First-principles data

According to PET-MAD-S 1.6 (machine-learned potential), Ta2WCN2 (P-6m2) has a ΔH_f of -0.73 eV atom⁻¹.